Calculated properties

r²SCAN gives Sr₃InB₃O₉ (R3̄, no. 148) a C11 of 136 GPa, a C12 of 51.8 GPa, a C13 of 60.9 GPa, a C33 of 201 GPa, a C44 of 49.5 GPa and a C14 of -2.1 GPa. HSE06 predicts that the Cl(O) defect in C₁₄H₁₁LiO₄ (P1̄, no. 2) (Wyckoff position 2i (0.34, 0.28, 0.1)) has a (+1/0) donor level above the valence band of 2.81 eV and a (+1/0) donor level below the conduction band of 1.63 eV. r2SCAN shifted to the HSE06 gap gives TaAg₂SbO₆ (Fm3̄m, no. 225) a direct-transition absorption onset at α = 10 × 10⁴ cm⁻¹ of 4.95 eV, a direct-transition absorption coefficient α(589 nm) of 0.00 per μm and a photovoltaic efficiency limit of a 0.5 μm film from direct optical transitions of 0.0 %. HSE06+SOC predicts that electrons in Cu2HfSe3 (C2/m) has a Seebeck coefficient α for a doping density of 1e+18/cm³ at 300 K of -491 μV/K, a Seebeck coefficient α for a doping density of 1e+19/cm³ at 300 K of -295 μV/K, a Seebeck coefficient α for a doping density of 1e+20/cm³ at 300 K of -124 μV/K and a Seebeck coefficient α for a doping density of 1e+21/cm³ at 300 K of -18 μV/K. r2SCAN+rVV10 predicts that amorphous Si73Y27 oxynitride with 48% N (remark: a learned potential made the glass) has a dens. of 3.608 g/cc, a Young's modulus E of 147.568 GPa, a mean cation coordination number of 4.668, an average bond length of 1.947 angstrom and a formation energy of -2.256 eV/atom. r2SCAN+rVV10 gives Sn₃TeSe₂ (Immm, no. 71) a tellurium 5p band centre (filled states only, Fermi level at zero) of -3.41 eV, an electron occupation of the 4p subshell per selenium atom of 4.5 and a selenium 4p band centre (filled states only, Fermi level at zero) of -3.58 eV. r2SCAN+rVV10 gives AcBr₂F (R3m, no. 160) a CBM effective mass of 0.78 mₑ. HSE06 predicts that Tm₂CuS₂O₁₄Te₂ (P1̄, no. 2) (remark: 4f levels left out) has a calculated smallest direct band-gap energy E_g,dir of 4.36 eV and a calculated energy gap including spin-orbit interaction of 4.32 eV. r²SCAN gives Ga₃InLa₂ (Fmmm, no. 69) a C44 of 47.7 GPa, a C55 of 56.1 GPa and a C66 of 48.8 GPa. GGA-PBEsol predicts that Y₂S₂Se (Immm, no. 71) has an enthalpy of formation of -2.06 eV/atom. r²SCAN predicts that SrSbO₂Cl (Cmcm, no. 63) (calculated at 300 K) has a median mean free path of heat-carrying phonons of 16 nm, a median group velocity of heat-carrying phonons of 2.4 km/s and a median relaxation time τ of the heat carriers of 7.5 ps. r²SCAN gives Cu₇FeCo₂ (Pm, no. 6) a D(E) averaged from about 0.4 eV below to about 0.4 eV above E_F of 0.477 states/eV per atom, a spin polarization ratio near the Fermi energy of -43.52 %, a maximum phonon frequency at Γ (simulation cell) of 289.6 cm^-1 and a max. atomic spin moment m_s of 2.985 μB. r²SCAN gives Mn₅Sc₂B₄ (Fmmm, no. 69) an average QTAIM atomic volume of Sc of 10.7 Å3, an average QTAIM atomic volume of Mn of 11.9 Å3 and an average QTAIM atomic volume of B of 11.3 Å3. r2SCAN+rVV10 predicts that CsHg2Cl4 (P-1) has a Hg–Cl nearest-neighbor distance of 2.35 angstrom and a Cs–Cl nearest-neighbor distance of 3.44 angstrom. r²SCAN gives WAg3 (Pm-3m) an enthalpy of formation of 1.07 eV/atom. r²SCAN gives IrGe2 (I4/mcm) a shortest Ge–Ge bond length of 2.50 angstrom and an Ir–Ge nearest-neighbor distance of 2.63 angstrom. r²SCAN gives Al₂CaO₄ (P2₁/c, no. 14) a calculated E_gap of 5.25 eV. r²SCAN gives the Mössbauer signal from 99Ru nuclei in Zn₃RuSr (Pm3̄m, no. 221) a δ_IS (Ru, rel. to Ru metal) of -0.25 mm/s and an eQV_zz(Ru) of 0.00 mm/s. r²SCAN gives Ag₂IrMg₈ (C2/m, no. 12) a plasma frequency ω_p of 5.33 eV, an RMS Fermi velocity of 7.82 ×10⁵ m/s, a ρ·λ of 14.2 ×10⁻¹⁶ Ω m², a lowest free-carrier plasma energy of 4.42 eV, a ħω_p (max) of 5.89 eV and a ρλ product along the best axis of 11.6 ×10⁻¹⁶ Ω m². r²SCAN gives AuRhFe₂ (I4/mmm, no. 139) a total magnetic moment per atom of 1.79 μ_B/atom. r2SCAN+U predicts that FeMgTeO₆ (P312, no. 149) has a V_zz(Mg) of 0.90 ×10²¹ V/m², an EFG asymmetry parameter η at the Mg site of 0.19, a magnitude of e²qQ/h at the Mg site of 4.34 MHz, a highest Mg NQR frequency of 1.29 MHz, a V_zz(Fe) of -2.22 ×10²¹ V/m² and an EFG asymmetry parameter η at the Fe site of 0.95. r2SCAN+rVV10 gives Pt₃Cs₂Se₄ (Fmmm, no. 69) (calculated at 300 K) a κ-weighted median phonon group velocity for transport along the least conductive direction of 0.67 km/s and a median lifetime of the phonons responsible for heat conduction along the hardest heat-flow direction of 20 ps. r2SCAN+rVV10 predicts that ScGe3Te6 (P21/m) has a DOS at E_F with SOC of 0.16 per eV per atom. r²SCAN predicts that Au₄MgLa₂Si₃ (P4̄m2, no. 115) has an Im ε_inter at ħω = 0.5 eV of 57, an Im ε_inter at ħω = 0.75 eV of 36, an Im ε_inter at ħω = 1 eV of 24, an Im ε_inter at ħω = 1.25 eV of 17, an Im ε_inter at ħω = 1.5 eV of 14 and an Im ε_inter at ħω = 2 eV of 17.